Computed values

Formula & Space group & Functional & Result \\
\hline
Sr3P2H4 & C2/m & r²SCAN+rVV10 & cell volume (18 atoms) 348.1 Å³ \\
C15H15ClN4O4 & P-1 & r²SCAN+rVV10 & cell volume (78 atoms) 739.4 Å³; volume per atom 9.480 Å³ \\
cubic AgBa4Sb3O12 & No. 229 & r²SCAN & cell volume 584.8 Å³; number of atoms in the cell 40 \\
rhombohedral ordered Ge1.5Si1.5N4 & No. 146 & PET-OMat-S (machine-learned potential) & cell volume (hexagonal axes, 42 atoms) 448.4 Å³ \\
orthorhombic C3H20N4S10 & No. 42 & r²SCAN+D3(BJ) & cell volume 2004 Å³; number of formula units Z 4 \\
monoclinic intermetallic Au3Sn4 & No. 12 & PBEsol & cell volume 329.6 Å³; number of formula units Z 2 \\
Sc4TaCo5 & P4/mmm & r²SCAN & cell volume 153.6 Å³; number of atoms in the cell 10; volume per atom 15.36 Å³ \\
monoclinic CuBaTeO4 & No. 9 & r²SCAN+rVV10 & cell volume (28 atoms) 450.2 Å³; volume per atom 16.08 Å³ \\
trigonal magnesium beryllium arsenide (MgBe2As2) & No. 164 & PET-OMat-S (machine-learned potential) & cell volume (Z = 1) 80.58 Å³ \\
tetragonal palladium tin selenide (Pd5SnSe2) & No. 139 & rVV10 & cell volume (Z = 2) 303.9 Å³; volume per atom 18.99 Å³ \\
D1a Ni4W & - & r²SCAN & cell volume 113.6 Å³; number of formula units Z 2 \\
orthorhombic Al2GaInN3P & No. 44 & PBEsol & cell volume 445.2 Å³; number of formula units Z 4; volume per atom 13.91 Å³ \\
rhombohedral zinc selenide (ZnSe) & No. 160 & PBEsol & cell volume (hexagonal axes, 24 atoms) 536.6 Å³ \\
trigonal intermetallic Ni2Cu7 & No. 162 & r²SCAN & cell volume (9 atoms) 100.4 Å³ \\
monoclinic HPbSI & No. 12 & LDA & cell volume 378.3 Å³; number of formula units Z 4; volume per atom 23.65 Å³ \\
hexagonal tin oxide (SnO2) & No. 180 & PET-OMat-S (machine-learned potential) & cell volume (Z = 3) 208.3 Å³ \\
Ti3GaN & Pm-3m & r²SCAN & cell volume 68.50 Å³; number of atoms in the cell 5 \\
monoclinic Li4GeCO6 & No. 5 & MACE-MPA-0 (machine-learned potential) & cell volume (24 atoms) 253.0 Å³ \\
monoclinic intermetallic Ti4CoAl3 & No. 8 & PBEsol & cell volume (Z = 2) 241.3 Å³ \\
spinel MoNa2O4 & - & MS2 & cell volume (Z = 8) 744.2 Å³ \\
ZnTi2N MAX phase & - & r²SCAN & cell volume (8 atoms) 104.0 Å³ \\
NaSnAs & P3m1 & PBEsol & cell volume 81.41 Å³; number of formula units Z 1 \\
tetragonal intermetallic Mg6AgAl & No. 139 & MACE-MPA-0 (machine-learned potential) & cell volume (Z = 2) 335.2 Å³ \\
orthorhombic intermetallic LaZn2GaAl & No. 44 & PBEsol & cell volume (Z = 2) 191.1 Å³ \\